Calculations on rutile GeO2 (P42/mnm) (-0.8% uniaxial strain along [001]) with SevenNet-l3i5 (machine-learned potential) yield an energy relative to the unstrained cell of 0.748 meV/atom and a uniaxial stress, positive in tension of -3.098 GPa. Calculations on rhombohedral Cd2HfTiO6 (R3, #146) (-3% [0001] uniaxial strain) with PET-OMat-S (machine-learned potential) yield an energy relative to the unstrained cell of 5.081 meV/atom and a uniaxial stress, positive in tension of -4.325 GPa. Calculations on trigonal Hg2Cd6S7Se (P3m1, #156) (+2% biaxial strain parallel to (11-20)) with PET-OMAD-S (machine-learned potential) yield an energy relative to the unstrained cell of 4.794 meV/atom and a mean in-plane stress, positive in tension of 1.561 GPa. Calculations on rhombohedral ordered In0.2Ga0.8P (R3m, #160) (+1% [0001] uniaxial strain) with MACE-MPA-0 (machine-learned potential) yield an energy relative to the unstrained cell of 0.836 meV/atom and a uniaxial stress, positive in tension of 1.212 GPa. With r²SCAN+rVV10, we obtain for CaO (+1.2% [110] uniaxial strain) an energy relative to the unstrained cell of 1.102 meV/atom and a uniaxial stress, positive in tension of 2.344 GPa. Calculations on KNaTiF6 (P312) (+3% biaxial strain in the (10-10) plane) with DFT (PBEsol) yield an energy relative to the unstrained cell of 3.033 meV/atom and a mean in-plane stress, positive in tension of 0.944 GPa. With PET-OMAD-S (machine-learned potential), we obtain for Cd7HgS7Se (R3m) (+1% uniaxial strain along [0001]) an energy relative to the unstrained cell of 0.509 meV/atom and a uniaxial stress, positive in tension of 0.652 GPa. With r2SCAN meta-GGA, we obtain for chalcopyrite AgInSe2 (+0.5% biaxial strain parallel to (110)) an energy relative to the unstrained cell of 0.311 meV/atom and a mean in-plane stress, positive in tension of 0.353 GPa. With GFN1-xTB (tight binding), we obtain for MoRh8 (I4/mmm) (-3% biaxial strain in the (001) plane, other dimensions held) an energy relative to the unstrained cell of 35.38 meV/atom and a mean in-plane stress, positive in tension of -14.34 GPa. Calculations on orthorhombic Y2ScInN4 (Pmm2, #25) (-2.4% [001] uniaxial strain) with MACE-MPA-0+D3(BJ) (machine-learned potential) yield an energy relative to the unstrained cell of 7.754 meV/atom and a uniaxial stress, positive in tension of -7.835 GPa. Calculations on trigonal AlB2N3 (P3m1, #156) (+1% biaxial strain parallel to (11-20)) with DFT-LDA yield an energy relative to the unstrained cell of 3.333 meV/atom and a mean in-plane stress, positive in tension of 7.251 GPa. With DFT-LDA, we obtain for hexagonal SiC (P-6m2, #187) (-2% [0001] uniaxial strain) an energy relative to the unstrained cell of 1.224 meV/atom and a uniaxial stress, positive in tension of -0.768 GPa. Calculations on Cu4SnSiS6 (Cm) (-3.6% biaxial strain in the (001) plane) with PET-OMat-S (machine-learned potential) yield an energy relative to the unstrained cell of 21.13 meV/atom and a mean in-plane stress, positive in tension of -5.156 GPa. With r2SCAN meta-GGA, we obtain for TaRuAs (F-43m) (-1.5% biaxial strain in the (111) plane) an energy relative to the unstrained cell of 8.388 meV/atom and a mean in-plane stress, positive in tension of -5.090 GPa. With MS0, we obtain for Sc2SSe2 (Immm) (+3% biaxial strain in the (001) plane) an energy relative to the unstrained cell of 17.42 meV/atom and a mean in-plane stress, positive in tension of 4.165 GPa. With r2SCAN meta-GGA, we obtain for rhombohedral MgHg2ZnSe4 (R3m, #160) (+1.6% [0001] uniaxial strain) an energy relative to the unstrained cell of 1.428 meV/atom and a uniaxial stress, positive in tension of 1.074 GPa. With GFN1-xTB (tight binding), we obtain for monoclinic ordered Si0.5Ge0.5 (P2_1, #4) (-2% [100] uniaxial strain) an energy relative to the unstrained cell of 3.442 meV/atom and a uniaxial stress, positive in tension of -2.598 GPa. Calculations on cubic Cs2RbRhO6 (Fm-3m, #225) (+1% biaxial strain parallel to (001)) with SevenNet-0 (machine-learned potential) yield an energy relative to the unstrained cell of 0.611 meV/atom and a mean in-plane stress, positive in tension of 0.446 GPa. Calculations on orthorhombic Si2N2O (Cmc2_1, #36) (-1.6% biaxial strain parallel to (100)) with r²SCAN+D3(BJ)-ATM yield an energy relative to the unstrained cell of 5.378 meV/atom and a mean in-plane stress, positive in tension of -4.586 GPa. With r2SCAN meta-GGA, we obtain for monoclinic Rb2OsO2F4 (C2/m, #12) (applied [010]–[100] shear of +2.25%) an energy relative to the unstrained cell of 0.435 meV/atom and a shear stress of 0.378 GPa. Calculations on monoclinic Mg2CdZnTe4 (Cm, #8) (-1.5% [001] uniaxial strain) with MACE-MPA-0 (machine-learned potential) yield an energy relative to the unstrained cell of 0.903 meV/atom and a uniaxial stress, positive in tension of -0.567 GPa. Calculations on monoclinic NiAl2 (C2/m, #12) (-0.75% biaxial strain parallel to (100)) with EAM (force field) yield an energy relative to the unstrained cell of 1.220 meV/atom and a mean in-plane stress, positive in tension of -1.979 GPa. With DFT (PBEsol), we obtain for tetragonal LaAgOSe (P4/nmm, #129) (+2% [001] uniaxial strain) an energy relative to the unstrained cell of 1.402 meV/atom and a uniaxial stress, positive in tension of 1.184 GPa. With PET-OMat-S+D3(BJ) (machine-learned potential), we obtain for monoclinic Co2SbAsS2 (P2_1, #4) (+2% [001] uniaxial strain) an energy relative to the unstrained cell of 4.886 meV/atom and a uniaxial stress, positive in tension of 5.167 GPa. With PET-OMat-S (machine-learned potential), we obtain for monoclinic BaAg2GeS3Se (P2_1, #4) (-1% biaxial strain parallel to (100)) an energy relative to the unstrained cell of 0.842 meV/atom and a mean in-plane stress, positive in tension of -0.539 GPa. With DFT (PBEsol), we obtain for monoclinic Sr2ZnO2Br2 (C2/m, #12) (-1% biaxial strain parallel to (100)) an energy relative to the unstrained cell of 0.917 meV/atom and a mean in-plane stress, positive in tension of -0.703 GPa. Calculations on tetragonal VAu4 (I4/mmm, #139) (-3% biaxial strain parallel to (001)) with r²SCAN-L (remark: doubtful) yield an energy relative to the unstrained cell of 12.71 meV/atom. Calculations on Rb4KH5 (R-3m) (-3% biaxial strain in the (0001) plane) with PET-OMat-S (machine-learned potential) yield an energy relative to the unstrained cell of 4.066 meV/atom and a mean in-plane stress, positive in tension of -0.853 GPa. With PET-OMat-S (machine-learned potential), we obtain for triclinic BaSrY2O5 (P-1, #2) (-0.75% biaxial strain parallel to (001)) an energy relative to the unstrained cell of 0.860 meV/atom and a mean in-plane stress, positive in tension of -1.089 GPa. With r2SCAN meta-GGA, we obtain for MgSiO3 (P21/c) (+3% biaxial strain in the (100) plane) an energy relative to the unstrained cell of 9.642 meV/atom and a mean in-plane stress, positive in tension of 4.467 GPa. With DFT-LDA, we obtain for tetragonal ordered Cd0.25Zn0.75O (P-4m2, #115) (-0.75% biaxial strain parallel to (001)) an energy relative to the unstrained cell of 0.314 meV/atom and a mean in-plane stress, positive in tension of -0.554 GPa. Calculations on MoP2 (Cmc21) (+1.6% biaxial strain in the (001) plane) with SevenNet-0 (machine-learned potential) yield an energy relative to the unstrained cell of 3.969 meV/atom and a mean in-plane stress, positive in tension of 2.764 GPa.